Calculations on RbHgF<sub>4</sub> [C2/c, monoclinic] with r²SCAN yield an energy above hull of 8 meV/atom, a cohesive energy of 2.70 eV/atom, a density of 5.52 g/cm³ and a formation energy with spin-orbit coupling of -1.924 eV/atom.